formula, symmetry, theory, result
In3Ga2P2As3, R3m, MACE-MPA-0 (machine-learned potential), unit cell volume (hexagonal axes) 785.3 Å³; number of formula units Z 3
Mg₄TiZn₅ intermetallic, "P4/mmm, #123", r²SCAN, unit cell volume (10 atoms) 168.3 Å³
Li₂NiCo₃O₈ (lithium nickel cobalt oxide), "R3m, #160", PET-OMat-S (machine-learned potential), "cell volume (hexagonal axes, Z = 3) 401.4 Å³"
Ag₇Au₂Al₂ intermetallic, "C2/m, #12", r²SCAN, unit cell volume 379.5 Å³; number of formula units Z 2
Li₂MnSe₂Cl, "P-3m1, #164", r²SCAN, unit-cell volume (12 atoms) 220.2 Å³
Ti₂VZn intermetallic, "Cmmm, #65", r²SCAN, volume of the conventional unit cell (8 atoms) 122.3 Å³
Sc4HfRu, P4/mmm, r²SCAN, unit cell volume (6 atoms) 131.6 Å³; volume per atom 21.93 Å³
TiOF, "Pmn2₁, #31", r²SCAN, unit cell volume 69.48 Å³; number of formula units Z 2
C15 LaPt₂, -, MACE-MPA-0 (machine-learned potential), cell volume 486.2 Å³; number of formula units Z 8
C₂H₈Cl₆CuNZr, "P2₁/c, #14", r2SCAN+rVV10, unit cell volume (76 atoms) 1116 Å³
Pt₄AlTlP₃I₃, "P3m1, #156", GGA-PBEsol, volume of the unit cell (12 atoms) 257.1 Å³
Cs₂NaFeF₆ (cesium sodium iron fluoride), "Fm-3m, #225", HSE06, unit-cell volume (40 atoms) 681.3 Å³; volume per atom 17.03 Å³
wurtzite SiC, -, PBEsol+D3(BJ), unit cell volume 41.16 Å³; number of atoms in the cell 4
SrCoRh4P2, Immm, r²SCAN, unit-cell volume 241.9 Å³; number of atoms in the cell 16
CoNi₅ intermetallic, "P-62m, #189", SevenNet-0 (machine-learned potential), unit-cell volume (Z = 1) 65.38 Å³; volume per atom 10.90 Å³
Sn, "I-43d, #220", LDA, cell volume 311.3 Å³; number of atoms in the cell 12
Zr₄GeSi, "I422, #97", MACE-MPA-0 (machine-learned potential), unit cell volume 237.2 Å³; number of atoms in the cell 12
hcp Cu, "P6₃/mmc, #194", GGA-PBEsol, unit cell volume (2 atoms) 22.72 Å³
Li₆MnCl₈ (lithium manganese chloride), "Fm-3m, #225", MACE-MPA-0 (machine-learned potential), volume of the unit cell 1133 Å³; number of atoms in the cell 60
SnHfO3, R3m, PET-OMAD-S (machine-learned potential), cell volume (hexagonal axes) 211.0 Å³; number of formula units Z 3; volume per atom 14.07 Å³
Sc2Se, P-3m1, r²SCAN, unit-cell volume 68.35 Å³; number of formula units Z 1; volume per atom 22.78 Å³
SrP2, P21/c, r2SCAN+rVV10, conventional cell volume 433.4 Å³; number of formula units Z 6
In4NPAs2, R3m, GGA-PBEsol, "cell volume V (hexagonal axes, 24 atoms) 578.6 Å³"
BaSrPBr, "R3m, #160", PET-OMat-S+D3(BJ) (machine-learned potential), unit cell volume (hexagonal axes) 405.6 Å³; number of atoms in the cell 12